Calculated properties

| crystal | symmetry | theory | result |
|---|---|---|---|
| tetragonal LaBiOS2 | - | vdW-DF3-opt2 | cell volume (10 atoms) 227.0 Å³; volume per atom 22.70 Å³ |
| Mg3As2P4 | P-43m | PET-MAD-S 1.6 (machine-learned potential) | unit cell volume (Z = 1) 198.1 Å³; volume per atom 22.01 Å³ |
| Ti2NbSiGe5 | C2 | r2SCAN | unit-cell volume 280.8 Å³; number of formula units Z 2 |
| low clinoenstatite MgSiO3 | - | rigid-ion Morse (force field) | cell volume V 429.2 Å³; number of formula units Z 8; volume per atom 10.73 Å³ |
| GeO2 | P6322 | PBE | volume of the unit cell (Z = 4) 217.9 Å³ |
| Ag2HgSiTe4 | I-42m | r2SCAN+rVV10 | unit cell volume (Z = 2) 495.7 Å³; volume per atom 30.98 Å³ |
| Ge4SnS3Te2 | I4mm | SevenNet-0 (machine-learned potential) | unit cell volume 507.8 Å³; number of formula units Z 2; volume per atom 25.39 Å³ |
| InGaTeSe4 | Cc | r2SCAN | cell volume V 849.5 Å³; number of atoms in the cell 28 |